compound & space group & system & functional & 50% thermal conductivity accumulation frequency at 100 nm grain size [cm⁻¹] & 90% thermal conductivity accumulation frequency at 100 nm grain size [cm⁻¹] \\
\hline
strontium molybdate & Cmcm, no. 63 & at T = 300 K & r²SCAN & 61 & 140 \\